Calculated properties

Formula & Symmetry & Functional & Result \\
\hline
Ta(SeO$_{3}$)F$_{3}$ & P3, No. 143 & r²SCAN+rVV10 & density 5.39 g/cm³; energy above competing phases -4 meV/atom; cohesive energy 5.18 eV/atom \\
Li$_{4}$Cu$_{2}$Te$_{3}$(0001) & P$\bar{3}$m1, No. 164 & r²SCAN+D4 & surface ionization energy 4.92 eV \\